DFT results

* LiScHf2N4 [I-4m2, No. 119]: DFT-PBEsol net magnetic moment μ 0.00 μB/atom
* La3Ag3Bi4 [I-43d, No. 220]: DFT-PBE net magnetic moment μ 0.00 μB/atom
* NaTiF4 [Cmmm, No. 65]: DFT-r2SCAN (remark: the magnetic order is undecided) net magnetic moment μ 0.17 μB/atom
* ordered Hf0.5Zr0.5O2 [P21/c, No. 14]: DFT-r2SCAN net magnetic moment μ 0.00 μB/atom
* ZnCrO4 [I-4]: r²SCAN+U net magnetic moment μ 0.00 μB/atom
* Cs2LiYBi2 [Pmc21, No. 26]: r²SCAN+rVV10 net magnetic moment μ 0.00 μB/atom
* RbTaS3 [Pnma, No. 62]: r²SCAN+rVV10 net magnetic moment μ 0.00 μB/atom
* WFeSn [F-43m]: r²SCAN+rVV10 net magnetic moment μ 0.00 μB/atom